{"formula": "ytterbium (Yb)", "sg": "Fm-3m, No. 225", "xc": "r2SCAN", "states at Fermi level with spin-orbit coupling [per eV per atom]": 1.82}
{"formula": "AcInPuO6 (actinium indium plutonium oxide)", "sg": "P-31c, No. 163", "xc": "r2SCAN+U", "mean Bader charge (In) [e]": 1.97, "mean Bader charge (Ac) [e]": 2.41, "mean Bader charge (Pu) [e]": 2.67, "mean Bader charge (O) [e]": -1.18}
{"formula": "Sc-Ru-Ga compound ScRuGa2", "sg": "P21/m, No. 11", "xc": "r2SCAN", "interband ε2 (3 eV)": 16, "interband ε2 (5 eV)": 9.1}
{"formula": "K2NiF4-type barium orthostannate", "case": "-0.5% uniaxial strain parallel to [001]", "xc": "r2SCAN", "energy relative to the unstrained cell [meV/atom]": 0.223, "uniaxial stress, positive in tension [GPa]": -0.815}